Simulation summary

r2SCAN gives B2 Hf1 Nb2 Ru5 in Cmmm, No. 65 a Vzz at the Hf nucleus of -4.86 ×10²¹ V/m², a (Vxx − Vyy)/Vzz at the Hf site of 0.05, an abs(CQ) for Hf of 396 MHz and a highest NQR transition frequency for Hf of 84.8 MHz. r2SCAN predicts that Cu1 Ga2 Ti1 in P4/mmm, No. 123 has a Vzz at the Ti nucleus of 0.50 ×10²¹ V/m², a (Vxx − Vyy)/Vzz at the Ti site of 0.00, an abs(CQ) for Ti of 3.00 MHz, a highest NQR transition frequency for Ti of 0.643 MHz, a Vzz at the Cu nucleus of 2.78 ×10²¹ V/m² and a (Vxx − Vyy)/Vzz at the Cu site of 0.00.